Calculated properties

CdIn2Te2 (Cmc21, #36) | r²SCAN+rVV10 | volume of the unit cell: 673.2 Å³ | number of formula units Z: 4